| Compound | Space group | Method | Net moment [μB/atom] |
|---|---|---|---|
| Hf₂Ti₃Ga₄ | Cmcm | PBEsol | 0.00 |